First-principles data

SiSO4 (P1, triclinic) by r²SCAN+rVV10 => total spin moment per formula unit 0.00 μB
SrGeO3 (Pm-3m) by HSE06 => total magnetic moment per formula unit 0.00 μB
CuAlGe2As4 (I-4, tetragonal) by HSE06 => net moment per formula unit 0.00 μB
SnS (R3) by r²SCAN+rVV10 => magnetic moment 0.00 μB per formula unit
Ba3Pd2 (P-3m1) by r2SCAN => total spin moment per formula unit 0.00 μB
Sc2FeIr2CoAl2 (P-4m2, tetragonal) by HSE06 (remark: another spin order may be lower) => magnetic moment 1.27 μB per formula unit
TaAs (I41md, tetragonal) by r2SCAN => total magnetic moment per formula unit 0.00 μB
Hg2NiTeO6 (R-3, rhombohedral) by r²SCAN+U+rVV10 => net magnetic moment 0.00 μB per formula unit
Co2MnFeS4 (I-4) by r2SCAN => magnetic moment per formula unit 1.00 μB
NiSeO4 (Cmcm, orthorhombic) by r²SCAN+U+rVV10 => magnetic moment 0.00 μB per formula unit
Mg4CuO5 (R-3m, rhombohedral) by LDA (remark: another spin order may be lower) => net magnetic moment 1.0 μB per formula unit
Sr5CaAl2O8F2 (Fmm2) by r2SCAN => M_tot 0.00 μB per formula unit
NaV3O5 (Cmcm, orthorhombic) by r2SCAN => magnetic moment per formula unit 0.00 μB
LiGaS2 (P-4m2, tetragonal) by vdW-DF3-opt2 => net moment per formula unit 0.00 μB
andradite garnet Ca3Fe2Si3O12 by r²SCAN+D4 (remark: in its own antiferromagnetic order) => M_tot 0.00 μB per formula unit
C40 NbSi2 by MS2 => magnetic moment 0.00 μB per formula unit
CaPd5C3 (P3, trigonal) by r2SCAN (remark: the magnetic order is undecided) => magnetic moment per formula unit 0.25 μB
CaFe2Si2 (Fmmm, orthorhombic) by BEEF-vdW (remark: another spin order may be lower) => magnetic moment 1.75 μB per formula unit
Ta3GaC2 (P63/mmc, hexagonal) by r2SCAN => M_tot 0.00 μB per formula unit
Ta4Nb2RhSe2 (I4/mmm, tetragonal) by rev-vdW-DF2 => net magnetic moment 0.00 μB/formula unit
Pb2RhOsO6 (C2/m, monoclinic) by r2SCAN => magnetic moment 0.00 μB/formula unit
CaBeC (P42/mmc, tetragonal) by r²SCAN+rVV10 => magnetic moment 0.00 μB per formula unit
CaFe2I6 (C2/m, monoclinic) by BEEF-vdW (remark: another spin order may be lower) => magnetic moment per formula unit 8.00 μB
Sc2HfSi (P-4, tetragonal) by r2SCAN => net moment 0.00 μB/formula unit